Simulation summary

Crystal  Symmetry  Functional  Result
orthorhombic In₄GaAsSb₄  Imm2, no. 44  BEEF-vdW  unit-cell volume 691.4 Å³; number of formula units Z 2; volume per atom 34.57 Å³
orthorhombic Cs₂Ba₃(P₂O₇)₂  P2₁2₁2₁, no. 19  PBE0  unit-cell volume 1655 Å³; number of atoms in the cell 92
orthorhombic Sb₃O₇F  Cmmm, no. 65  SevenNet-0 (machine-learned potential)  unit-cell volume 273.9 Å³; number of atoms in the cell 22
orthorhombic MoRuAu  Fmm2, no. 42  HSE06  unit-cell volume 186.0 Å³; number of atoms in the cell 12
ThAl  Cmcm  PET-OMat-S (machine-learned potential)  unit-cell volume (8 atoms) 214.1 Å³
SrAg2Se2  I4/mmm  PBEsol  unit-cell volume 225.8 Å³; number of formula units Z 2; volume per atom 22.58 Å³
monoclinic NiFeOF₃  P2₁, no. 4  r2SCAN+U  unit-cell volume (Z = 2) 133.3 Å³
monoclinic In₂YAlN₄  Cm, no. 8  PET-OMat-S (machine-learned potential)  unit-cell volume 242.3 Å³; number of atoms in the cell 16; volume per atom 15.14 Å³
Y2SeTe2  Amm2  r2SCAN  unit-cell volume (Z = 2) 358.2 Å³
trigonal Cr(OH)₃  P31m, no. 157  PBE  unit-cell volume 117.5 Å³; number of formula units Z 2
cubic MgHfZn₂  Fm3̄m, no. 225  HSE12  unit-cell volume (Z = 4) 280.2 Å³
tetragonal BaMnCuP₂  I4̄m2, no. 119  r2SCAN+rVV10  unit-cell volume (10 atoms) 199.8 Å³
Zn3CdTe4  P-43m  PET-OMat-S+D3(BJ) (machine-learned potential)  unit-cell volume 237.9 Å³; number of formula units Z 1
rhombohedral GaAl₂VO₆  R3, no. 146  r2SCAN+U  unit-cell volume (hexagonal axes, 30 atoms) 275.7 Å³; volume per atom 9.190 Å³
trigonal MgGa₄SnTe₄I₄  P3m1, no. 156  r2SCAN  unit-cell volume (Z = 1) 486.9 Å³; volume per atom 34.78 Å³
monoclinic Cu₄Ni₂SiGeO₁₀  Cm, no. 8  PET-OMat-S (machine-learned potential)  unit-cell volume 427.4 Å³; number of formula units Z 2
Cr3Si-type Mo₃Sn  -  r2SCAN  unit-cell volume 132.3 Å³; number of atoms in the cell 8
In3Ga2AlSb6  Cm  PBEsol  unit-cell volume (24 atoms) 760.1 Å³
orthorhombic Sc₇Co₂Se₂  Imm2, no. 44  MACE-MPA-0 (machine-learned potential)  unit-cell volume 432.7 Å³; number of formula units Z 2
orthorhombic NiAl  Pmmn, no. 59  OFR2  unit-cell volume 48.54 Å³; number of atoms in the cell 4
orthorhombic BaSc₂S₄  Cmcm, no. 63  r2SCAN  unit-cell volume (28 atoms) 639.8 Å³; volume per atom 22.85 Å³
tetragonal Rh₂AgIn  P4/mmm, no. 123  PBEsol  unit-cell volume (4 atoms) 62.75 Å³; volume per atom 15.69 Å³
monoclinic Y₆TeSe₂S₃  C2/m, no. 12  r2SCAN  unit-cell volume (Z = 2) 562.6 Å³
orthorhombic Mg₅HfPt₆  Cmmm, no. 65  r2SCAN  unit-cell volume (24 atoms) 383.3 Å³
orthorhombic Sc₃Al  Immm, no. 71  r2SCAN  unit-cell volume 176.4 Å³; number of atoms in the cell 8
TmZrPtAgSn2  R3m  r2SCAN+rVV10  unit-cell volume (hexagonal axes) 405.7 Å³; number of atoms in the cell 18
orthorhombic LuPdAl₂  Cmcm, no. 63  PBEsol  unit-cell volume 285.9 Å³; number of atoms in the cell 16
tetragonal CsSnTeF  P4mm, no. 99  r2SCAN+rVV10  unit-cell volume (Z = 1) 143.4 Å³
α-quartz GeO2  P3121  AM05  unit-cell volume 126.2 Å³; number of formula units Z 3; volume per atom 14.02 Å³
rhombohedral ErYAg₆  R3̄m, no. 166  PBEsol  unit-cell volume (hexagonal axes) 470.2 Å³; number of atoms in the cell 24
1T-PtS2  P-3m1  optB88-vdW  unit-cell volume (Z = 1) 56.94 Å³
orthorhombic Ga  Cmce, no. 64  optB88-vdW  unit-cell volume (8 atoms) 162.4 Å³; volume per atom 20.30 Å³